r2SCAN predicts that GaLa3OS5 [Pnma] (at T = 600 K) has an a-axis lattice thermal conductivity of 0.75 W/(m K), a b-direction phonon thermal conductivity kph of 1.4 W/(m K) and a κph ∥ c of 0.85 W/(m K).